Simulation summary

Within r2SCAN+rVV10, MgGa2I8 (space group #12) is found to have a volume of the unit cell (Z = 2) of 861.7 Å³ and a volume per atom of 39.17 Å³.
Within DFT-PBEsol, CsBeAs (space group C2/m) is found to have a volume of the unit cell (Z = 4) of 335.3 Å³.
Hf3TiBi2As2 (space group #187) was studied in DFT-PBEsol, where its volume of the unit cell equals 339.7 Å³ and its number of formula units Z equals 2.
Within DFT-r2SCAN, NaPbSn (space group #187) is found to have a volume of the unit cell of 84.39 Å³, a number of formula units Z of 1 and a volume per atom of 28.13 Å³.